Computed values

crystal	space group	system	functional	remark	result
CaAgAs	Pnma, No. 62	T/K = 300	r2SCAN meta-GGA	-	frequency below which heat is carried (50%) 37 cm-1; frequency below which heat is carried (90%) 151 cm-1
Hf₂Pd₃Cu₂	C2/m, No. 12	-	r2SCAN meta-GGA	-	reflectance (450 nm) 47 %; reflectance (550 nm) 48 %; reflectance (633 nm) 52 %; reflectance (650 nm) 52 %
ordered Mg₀.₂Cd₀.₈Se	R3m, No. 160	biaxially strained by +1.2% in the (0001) plane	PET-OMAD-S (machine-learned potential)	without LO-TO splitting	top optical phonon 284 cm-1
Pca2₁ HfO₂(110) covered by Pnma YAlO₃(100)	-	-	r2SCAN+rVV10	-	work of separation 2.41 J/m²; shortest distance across 2.06 Å; interface dipole 0.283 eV
pyrite iridium oxide	-	-	r2SCAN meta-GGA	may be too low, without LO-TO splitting	highest phonon frequency 688 cm-1
ThTe₂I₂	C2/m, No. 12	-	r2SCAN+rVV10	-	shear modulus 9.9 GPa; Young's modulus 24.9 GPa; Poisson ratio 0.25; density 6.14 g/cm³; hydrostatic bulk modulus 15.3 GPa; universal anisotropy index 1.2
Al₅As₃Se₃	Cm, No. 8	-	HSE06 hybrid DFT	-	net moment 0.00 μB/atom
ScPd₆Zn₃	P2₁/m, No. 11	-	r2SCAN meta-GGA	-	electrons per atom (filled shells, Sc 3d) 1.7; band centre from the Fermi level (filled shells, Sc 3d) -2.77 eV; electrons per atom (filled shells, Pd 4d) 9.5; band centre from the Fermi level (filled shells, Pd 4d) -3.09 eV; electrons per atom (filled shells, Zn 3d) 10; band centre from the Fermi level (filled shells, Zn 3d) -7.30 eV
CaCuIrO₅	P1, No. 1	-	r2SCAN meta-GGA	may be too low, without LO-TO splitting	highest phonon frequency 729 cm-1
Y(SeO3)F	P21/m	C on O's site, site 2e at 0.08 0.25 0.48, in the growth that favours it most	r2SCAN with HSE06 band edges	further charges may be stable	formation energy with Fermi level at valence band top (charge +1) 5.91 eV; formation energy with Fermi level at valence band top (charge 0) 7.12 eV; formation energy with Fermi level at valence band top (charge -2) 13.75 eV
Ta₄NbS₈	P6₃/mmc, No. 194	-	r2SCAN meta-GGA	-	states at the Fermi level per eV per atom of its element (Ta 5d) 0.49; states at the Fermi level per eV per atom of its element (Nb 4d) 0.71; states at the Fermi level per eV per atom of its element (S 3p) 0.081
CaGa₂Se₄ (calcium selenogallate)	I422, No. 97	gallium monovacancy (VGa)	r2SCAN+rVV10 with HSE06 band edges	-	transition level above valence band (-2/-3) 1.68 eV; transition level below conduction band (-2/-3) 0.94 eV
Nb₄Si₃	C2/c, No. 15	-	r2SCAN meta-GGA	-	density 6.83 g/cm³; energy above competing phases 26 meV/atom; cohesive energy 6.35 eV/atom; states at Fermi level 0.42 per eV per atom
RbGdBeSe₃	Cmcm, No. 63	-	HSE06 hybrid DFT	-	computed least direct gap 3.04 eV
LaPdAl	P6̄2m, No. 189	-	r2SCAN meta-GGA	-	plasma frequency 2.95 eV; rms Fermi velocity 3.17 ×10⁵ m/s; resistivity times mean free path 20.2 ×10⁻¹⁶ Ω m²; lowest plasma frequency 2.47 eV; highest plasma frequency 3.73 eV; resistivity times mean free path along best axis 12.7 ×10⁻¹⁶ Ω m²
AlW₃	P4/mmm, No. 123	-	PET-MAD-S 1.6 (machine-learned potential)	-	volume 15.5 Å³/atom